When BaCo2S2 (I4/mmm) is calculated with DFT (r2SCAN), the crystal density is 5.82 g/cm^3, the ΔE vs. competing phases is 211 meV per atom, the atomisation energy per atom is 4.44 eV per atom and the DOS(EF) is 0.59 per eV per atom.
When Pd3H2 (P-3m1) is calculated with DFT (r2SCAN), the crystal density is 10.73 g/cm^3, the ΔE vs. competing phases is 26 meV per atom, the atomisation energy per atom is 3.46 eV per atom and the DOS(EF) is 0.25 per eV per atom.